At the HSE level, MgMn5Se6 (space group P-62m) (remark: another spin order may be lower) shows a total spin moment of 25.00 μB per formula unit.

According to GGA-PBEsol, Ti3In (space group Fm-3m) has a total spin moment of 1.59 μB per formula unit.

According to GGA-PBEsol, MnFeNi4Ga2 (space group P4/mmm) has a total spin moment of 7.25 μB per formula unit.

At the r²SCAN level, Fe2Pd3 (space group I4/mmm) shows a total spin moment of 7.49 μB per formula unit.

According to r²SCAN, Hf2TiSi2 (space group P4/mbm) has a total spin moment of 0.00 μB per formula unit.

At the r²SCAN level, Y3MgN (space group Imma) shows a total spin moment of 0.00 μB per formula unit.

At the DFT-LDA level, CoAl2 (space group P-3m1) shows a total spin moment of 0.42 μB per formula unit.

At the r²SCAN level, NaGaS2 (space group I-42d) shows a total spin moment of 0.00 μB per formula unit.